Calculated properties

rMS-RPBEl run on SrO2 (Pnma) finished: volume of the unit cell = 220.1 Å³, number of atoms in the cell = 12
PET-OMat-S+D3(BJ) (machine-learned potential) run on LiVPO5 (Pnma) finished: volume of the unit cell (Z = 4) = 338.0 Å³, volume per atom = 10.56 Å³
DFT (PBE) run on intermetallic InAlBi₂ (P4̄m2) finished: volume of the unit cell = 146.3 Å³, number of formula units Z = 1, volume per atom = 36.58 Å³
DFT (r2SCAN) run on L10 NiCu finished: volume of the unit cell (2 atoms) = 21.73 Å³
DFT (r2SCAN) run on Cd₃ZnSe₂Te₂ (P3m1) finished: volume of the unit cell = 242.7 Å³, number of formula units Z = 1, volume per atom = 30.34 Å³
rVV10 run on ZnSiP2 (P3m1) finished: volume of the unit cell = 79.19 Å³, number of atoms in the cell = 4
HISS run on NaBaAgVSe₄ (I4̄) finished: volume of the unit cell (Z = 2) = 436.8 Å³
DFT (PBEsol) run on intermetallic IrNiAg₂Al₆ (Amm2) finished: volume of the unit cell (Z = 2) = 292.4 Å³
DFT (r2SCAN) run on ZrNbF6 (Fm-3m) finished: volume of the unit cell = 595.8 Å³, number of atoms in the cell = 32
DFT (r2SCAN) run on W₂MoGeSi₅ (Cm) finished: volume of the unit cell (18 atoms) = 246.1 Å³
PET-OMat-S (machine-learned potential) run on HfZr₃CN₃ (P4mm) finished: volume of the unit cell = 98.05 Å³, number of atoms in the cell = 8
PBE+U run on AgCrS2O8 (C2/m) finished: volume of the unit cell = 327.8 Å³, number of formula units Z = 2
DFT (PBEsol) run on Al₂NP (P3m1) finished: volume of the unit cell (4 atoms) = 59.76 Å³
r2SCAN+rVV10 run on bismuth telluride (Bi₂Te₃) (P3̄m1) finished: volume of the unit cell = 178.3 Å³, number of atoms in the cell = 5
DFT (PBEsol) run on zinc germanide (Zn₂Ge) (Fd3̄m) finished: volume of the unit cell = 388.2 Å³, number of atoms in the cell = 24
DFT (PBEsol) run on AlB₄N₅ (I4̄m2) finished: volume of the unit cell = 133.8 Å³, number of atoms in the cell = 20, volume per atom = 6.688 Å³
r2SCAN+rVV10 run on yttrium nickel sulfide (Y₂Ni₂S₅) (Cmcm) finished: volume of the unit cell = 688.3 Å³, number of formula units Z = 4
DFT (r2SCAN) run on lithium osmium silicide (LiOs₂Si) (Fm3̄m) finished: volume of the unit cell = 193.4 Å³, number of atoms in the cell = 16
BEEF-vdW run on intermetallic Zr₅Sn₃ (P6₃/mcm) finished: volume of the unit cell = 367.8 Å³, number of formula units Z = 2
r2SCAN+U run on β-Ni₂P₂O₇ finished: volume of the unit cell (22 atoms) = 231.4 Å³
DFT (PBEsol) run on intermetallic RuCo₂Cu₂Al₅ (Amm2) finished: volume of the unit cell (20 atoms) = 246.0 Å³, volume per atom = 12.30 Å³
PET-OMAD-S (machine-learned potential) run on orthorhombic Ba₂SiO₄ finished: volume of the unit cell = 440.0 Å³, number of atoms in the cell = 28
DFT (r2SCAN) run on ordered Hf₂.₅Zr₀.₅ZnO (Amm2) finished: volume of the unit cell (20 atoms) = 325.9 Å³
r2SCAN+rVV10 run on Li2MnBr4 (Cmmm) finished: volume of the unit cell = 323.0 Å³, number of formula units Z = 2, volume per atom = 23.07 Å³
LAK run on CrB-type ScSi (Cmcm) finished: volume of the unit cell (Z = 4) = 145.7 Å³
rev-vdW-DF2 run on yttrium bismuth telluride (YBiTe₃) (R3m) finished: volume of the unit cell (hexagonal axes, Z = 3) = 514.4 Å³, volume per atom = 34.29 Å³
DFT (PBEsol) run on ZrTaB4 (Immm) finished: volume of the unit cell (Z = 2) = 113.9 Å³
DFT (LDA) run on hexagonal diamond Si (P6₃/mmc) finished: volume of the unit cell = 78.22 Å³, number of atoms in the cell = 4, volume per atom = 19.56 Å³
DFT (PBEsol) run on ordered Hf₀.₅Zr₀.₅O₂ (R3̄m) finished: volume of the unit cell (hexagonal axes, 18 atoms) = 192.5 Å³
DFT (r2SCAN) run on intermetallic AgAl₃ (I4/mmm) finished: volume of the unit cell = 132.2 Å³, number of formula units Z = 2, volume per atom = 16.53 Å³
revTPSS run on intermetallic Sc₃Ru₄In (Im3̄m) finished: volume of the unit cell (16 atoms) = 256.3 Å³
PBE+D3 run on cadmium antimonide (CdSb) (Pbca) finished: volume of the unit cell (Z = 8) = 470.1 Å³